Computed values

compound	symmetry	method	nearest-neighbour N–H distance [Å]	shortest N–N distance [Å]	nearest-neighbour C–N distance [Å]	nearest-neighbour Rb–N distance [Å]
CH2N5Rb	Pnma, orthorhombic	r²SCAN+rVV10	1.02	1.30	1.34	3.06